Computed values

Sc₂CoIn [P4/mmm, tetragonal], -1% biaxial strain in the (100) plane / HISS (remark: without LO-TO splitting) / highest Γ-point phonon frequency: 276 cm-1
R-3m RbSmO2(0001) on Imma Zn2SnO4(101) [spinel (111)] / r2SCAN+rVV10 / ideal work of separation: 1.24 J m⁻² / minimum distance across the interface d_min: 1.83 Å / interface dipole Δ: -2.61 eV